Computed values

With r2SCAN+rVV10, we obtain for KZr2Se3S (No. 63) a cell volume V of 815.4 Å³ and a number of formula units Z of 4.
Calculations on SrPtP (P-6m2) with optB86b-vdW yield a cell volume V of 65.52 Å³ and a number of atoms in the cell of 3.
Calculations on Zr2NbMoC4 (P-6m2) with r2SCAN yield a cell volume V of 94.00 Å³ and a number of formula units Z of 1.
Calculations on Y2ZrFe9 (No. 166) with r2SCAN yield a cell volume V (hexagonal axes) of 549.0 Å³, a number of atoms in the cell of 36 and a volume per atom of 15.25 Å³.
Calculations on Mg2Sc2O5 (Pbam) with r2SCAN yield a cell volume V (Z = 4) of 373.3 Å³.
Calculations on B6N5P (P-6m2) with r2SCAN+D3(BJ) yield a cell volume V (Z = 1) of 122.6 Å³.
With PBEsol, we obtain for NiCuBi2 (No. 164) a cell volume V (Z = 1) of 79.34 Å³.
Calculations on Ba2SnNbO6 (No. 225) with MACE-MPA-0 (machine-learned potential) yield a cell volume V (Z = 4) of 594.3 Å³.
Calculations on LaZr2Zn9 (No. 166) with r2SCAN yield a cell volume V (hexagonal axes) of 615.6 Å³ and a number of atoms in the cell of 36.
Calculations on chalcopyrite copper aluminum ditelluride with HSE06 yield a cell volume V (Z = 4) of 442.7 Å³ and a volume per atom of 27.67 Å³.
With r2SCAN, we obtain for SrAg2Au4 (I4/mmm) a cell volume V (Z = 2) of 284.3 Å³.
With r2SCAN+rVV10, we obtain for Nb5Mo (No. 123) a cell volume V (Z = 1) of 104.4 Å³.
Calculations on Zr2PdN (R3m) with r2SCAN+rVV10 yield a cell volume V (hexagonal axes) of 186.9 Å³, a number of formula units Z of 3 and a volume per atom of 15.57 Å³.
Calculations on CsSrI3 (Cmcm) with r2SCAN+rVV10 yield a cell volume V of 929.8 Å³, a number of atoms in the cell of 20 and a volume per atom of 46.49 Å³.
Calculations on CuHg2GaTe3S (No. 8) with HSE06 yield a cell volume V of 461.2 Å³, a number of atoms in the cell of 16 and a volume per atom of 28.83 Å³.
Calculations on Ta4Hf3VC6 (No. 1) with r2SCAN yield a cell volume V (Z = 1) of 178.4 Å³.